Simulation summary

CaCl2 (R-3m) by HSE06+D3(BJ) → volume of the conventional unit cell (hexagonal axes, Z = 6) 479.8 Å³, volume per atom 26.66 Å³
Li3Ti8Co8NiSn3Sb5 (R3m) by r²SCAN+rVV10 → volume of the conventional unit cell (hexagonal axes) 1258 Å³, number of atoms in the cell 84
trigonal CdZnTe2 (P3m1) by PET-OMat-S (machine-learned potential) → volume of the conventional unit cell 263.3 Å³, number of formula units Z 2
CeVO4 (I41/amd) by PBE+U → volume of the conventional unit cell (24 atoms) 351.6 Å³
monoclinic Ba2Nb2O7 (C2/m) by mBEEF → volume of the conventional unit cell 452.5 Å³, number of atoms in the cell 22, volume per atom 20.57 Å³
orthorhombic ZrSn2SiO8 (Cmm2) by PBEsol → volume of the conventional unit cell 268.4 Å³, number of formula units Z 2
monoclinic Al2Si2O7 (C2/m) by PBEsol → volume of the conventional unit cell (22 atoms) 215.3 Å³
cubic LiMgIrGa (F-43m) by r²SCAN → volume of the conventional unit cell (Z = 4) 230.9 Å³
scheelite-type HfGeO4 by PBEsol → volume of the conventional unit cell 244.8 Å³, number of formula units Z 4, volume per atom 10.20 Å³
rhombohedral K3AgWMo3O12 (R-3m) by r²SCAN → volume of the conventional unit cell (hexagonal axes) 719.4 Å³, number of formula units Z 3
tetragonal In4SnSb (P4mm) by PBEsol → volume of the conventional unit cell 161.3 Å³, number of formula units Z 1, volume per atom 26.88 Å³
BeHg3Te3S (R3m) by SevenNet-0 (machine-learned potential) → volume of the conventional unit cell (hexagonal axes, 24 atoms) 732.7 Å³
BaRu3Ni2 (P6/mmm) by r²SCAN → volume of the conventional unit cell 99.72 Å³, number of formula units Z 1, volume per atom 16.62 Å³
tetragonal K10PdPtAg2O4 (I4/mmm) by PBEsol → volume of the conventional unit cell 1029 Å³, number of formula units Z 2
orthorhombic KTaB2O6 (Pmn21) by r²SCAN → volume of the conventional unit cell 269.8 Å³, number of formula units Z 2
rhombohedral BaPtAl2 (R3m) by r²SCAN → volume of the conventional unit cell (hexagonal axes) 306.0 Å³, number of atoms in the cell 12
rhombohedral BiInSe3 (R3m) by PBE+D3(BJ) → volume of the conventional unit cell (hexagonal axes) 397.5 Å³, number of atoms in the cell 15
tetragonal LiAg4Br5 (I4/m) by SevenNet-l3i5 (machine-learned potential) → volume of the conventional unit cell (Z = 2) 489.5 Å³
orthorhombic Ag2SnS2Te (Cmc21) by r²SCAN → volume of the conventional unit cell (24 atoms) 654.7 Å³
tetragonal Mn4RhSiB2 (I4/mcm) by r²SCAN → volume of the conventional unit cell (32 atoms) 358.4 Å³
NbMoHfTiO8 (P2) by PET-OMat-S (machine-learned potential) → volume of the conventional unit cell (12 atoms) 161.6 Å³
monoclinic ordered Sn0.375Si0.125Ge0.5 (Cm) by WC → volume of the conventional unit cell 436.0 Å³, number of atoms in the cell 16
trigonal TiSnSi2O8 (P3) by MACE-MPA-0 (machine-learned potential) → volume of the conventional unit cell 233.6 Å³, number of formula units Z 1, volume per atom 19.47 Å³
rhombohedral ZnTiF6 (R-3) by r²SCAN0 → volume of the conventional unit cell (hexagonal axes) 313.9 Å³, number of formula units Z 3
D019 Ti3Al by PBEsol → volume of the conventional unit cell 129.1 Å³, number of formula units Z 2
orthorhombic K2PdS2 (Immm) by PET-OMAD-S (machine-learned potential) → volume of the conventional unit cell (10 atoms) 235.2 Å³
tetragonal CaSrO4 (I422) by PBE → volume of the conventional unit cell 158.3 Å³, number of formula units Z 2, volume per atom 13.19 Å³
Pb2CGe (Fmm2) by r²SCAN → volume of the conventional unit cell (Z = 4) 442.0 Å³
cubic CaZnAg4 (F-43m) by r²SCAN-L → volume of the conventional unit cell (Z = 4) 487.0 Å³
Sr2Br3F13 (P-1) by PBE0 → volume of the conventional unit cell (Z = 1) 367.6 Å³
HfZrTa2Se8 (P2/m) by PBE+D3(BJ) → volume of the conventional unit cell 269.7 Å³, number of formula units Z 1
AgScPt2Ga2 (P-3m1) by r²SCAN → volume of the conventional unit cell (Z = 1) 99.10 Å³